DFT results

At the r²SCAN+U level, the calcium cobalt scandium oxide Ca5Co2Sc2O12 (space group #5) shows a DOS effective mass m_d* of the conduction band of 6.3 mₑ, a 300 K effective density of conduction-band states N_C of 4e+20 per cm³, a gap to the next-higher conduction band in the same spin channel of 0.10 eV, an effective hole mass of 6.4 mₑ, a hole density-of-states effective mass of 7.4 mₑ and a valence band effective density of states N_v at room temperature of 5e+20 per cm³.
According to r²SCAN, against HSE06's band edges, the H_i defect in BePo (space group #216) has a defect donor level below the conduction band edge of 1.79 eV, an energy of the defect's acceptor level (E_VBM = 0) of 0.45 eV, a min(E_T − E_V, E_C − E_T) for the deepest defect level of 0.45 eV and a formation energy of interstitial H⁺ with the Fermi level at the valence band maximum of 1.59 eV.
According to r²SCAN+rVV10, Y6GeTe2Se3 (space group #12) has a PDOS(E_F) of yttrium 4d orbitals per eV per atom of Y of 0.65, a PDOS(E_F) of germanium 4s orbitals per eV per atom of Ge of 0.004, a PDOS(E_F) of germanium 4p orbitals per eV per atom of Ge of 0.085, a PDOS(E_F) of tellurium 5s orbitals per eV per atom of Te of 0.003, a PDOS(E_F) of tellurium 5p orbitals per eV per atom of Te of 0.074 and a PDOS(E_F) of selenium 4p orbitals per eV per atom of Se of 0.055.
At the HSE12s level, the magnesium lead tin selenide MgPbSn4Se6 (space group #10) (remark: doubtful: the k-points may have missed a band edge, or a crossing of bands) shows a computed E_gap (HOMO-LUMO) of 0.025 eV.
According to DFT-r2SCAN, Ca2CuAu6 intermetallic (space group #164) has a σ_abs/V for a small spherical nanoparticle in water at λ = 400–700 nm of 27 μm²/μm³ and a σ_abs/V for a small spherical nanoparticle in water at λ = 700–1350 nm of 4.1 μm²/μm³.
According to DFT-HSE06, PuIn3 intermetallic (space group #123) (+1.6% (001) biaxial strain) (remark: not the ground state) has a computed energy band gap of 0.00 eV.
At the DFT-r2SCAN level, Y4RhSn intermetallic (space group #15) shows a magnetisation μ_0M of 0.018 T.
At the DFT-r2SCAN level, the barium magnesium silicide Ba3Mg4Si4 (space group #71) shows a reflectivity for light of wavelength 450 nm of 56 %, a reflectivity for light of wavelength 550 nm of 54 %, a reflectivity for light of wavelength 633 nm of 51 % and a reflectivity for light of wavelength 650 nm of 51 %.
At the DFT-r2SCAN level, the barium silver zinc germanide BaAgZnGe2 (space group #119) shows a ħω_p of 4.50 eV, an rms band velocity at the Fermi level of 7.80 ×10⁵ m/s, a ρ_0λ product of 19.4 ×10⁻¹⁶ Ω m², an ω_p,min of 4.30 eV, a Drude plasma energy (maximum over directions) of 4.60 eV and a resistivity scaling figure of merit ρλ for the best axis of 18.9 ×10⁻¹⁶ Ω m².
At the DFT-r2SCAN level, LaLiCu2Ni2 intermetallic (space group #164) (ε_biax = +2% in the (10-10) plane, all other strains zero) shows a density of states N(E) averaged over approximately E_F ± 0.2 eV of 0.549 states/eV per atom, a total energy per atom referenced to zero strain of 6.079 meV/atom and an average of the two in-plane principal stresses (tension taken as positive) of 3.211 GPa.
According to DFT-r2SCAN, Pt2Cu3Ni3 (space group Fmmm) has a ρ of 12.89 g/cm³, a mean nearest-neighbor separation of 2.582 Å, an a of 7.297 Å, a unit-cell parameter b of 7.306 Å, a lattice constant c of 7.313 Å and a mean Ni–neighbor distance (12 nearest neighbors) of 2.583 Å.
According to DFT-r2SCAN, Ga2Al3N5 (space group Imm2) (at 5 GPa) (remark: without LO-TO splitting) has a maximum zone-center phonon frequency (no LO-TO splitting) of 807 1/cm.